DFT results

Compound; Space group; Theory; Remark; Result
W6ZnSiSe6; P-6; GGA-PBE; -; cell volume (14 atoms) 274.3 Å³
LuAlTeO6; P312; r²SCAN; -; "cell volume (9 atoms) 103.6 Å³; volume per atom 11.51 Å³"
TiNb2Sb (titanium niobium antimonide); #131; MACE-MPA-0 (machine-learned potential); -; "cell volume (8 atoms) 147.7 Å³; volume per atom 18.46 Å³"
FeCo5Al3Si3 (iron cobalt aluminum silicide); #44; r²SCAN; doubtful; cell volume (24 atoms) 258.6 Å³
PdHf2O6 (palladium hafnium oxide); #29; r2SCAN+rVV10; -; "cell volume 802.1 Å³; number of atoms in the cell 72"
Sb2WO6; #41; MACE-MPA-0+D3(BJ) (machine-learned potential); doubtful: it relaxed to a cell whose proportions differ from the given one's by over 8%; "cell volume 512.7 Å³; number of formula units Z 4"
LiFe2IO6; R3; GGA-PBEsol; -; cell volume (hexagonal axes, 30 atoms) 333.3 Å³
SnGe5 (tin germanide); #156; GGA-PBE; -; "cell volume 155.7 Å³; number of atoms in the cell 6"